DFT results

We ran r2SCAN+rVV10 on Ba8RhAu2 (space group C2/m) and found that its Ba 5d partial density of states at the Fermi level per eV per Ba atom is 0.83, its Rh 4d partial density of states at the Fermi level per eV per Rh atom is 0.11 and its Au 5d partial density of states at the Fermi level per eV per Au atom is 0.025. We ran DFT-r2SCAN on a (100)-oriented surface of monoclinic Al₁₃Co₄ (space group C2/m) (ISPIN = 1) and found that its γ_surf is 1.45 J m⁻². When monoclinic Zn₃Rb₂F₈ (space group C2/m) is calculated with DFT-r2SCAN, the rubidium 4p occupation number per atom is 6.0, the centroid of the occupied Rb 4p PDOS (E_VBM = 0) is -7.75 eV, the zinc 3d occupation number per atom is 10, the centroid of the occupied Zn 3d PDOS (E_VBM = 0) is -2.95 eV, the fluorine 2p occupation number per atom is 5.8 and the centroid of the occupied F 2p PDOS (E_VBM = 0) is -2.39 eV. We ran HSE06 with spin-orbit coupling on orthorhombic HgSrNaKSbAs (space group Pmc2₁) and found that its conduction-band-edge spin splitting calculated with HSE06 is 20 meV, its linear-in-k spin-splitting parameter of the conduction band edge from HSE06 is 1.14 eV Å, its relative weight of the Rashba component in the HSE06 conduction-band-edge spin texture is 90 %, its uniaxial spin fraction at the CB edge (HSE06) is 80 %, its overall weight of one spin axis in the CB-edge spin texture with the HSE06 hybrid functional is 79 % and its valley splitting Δv of the valence band edge at the HSE06 level is 0.000 meV.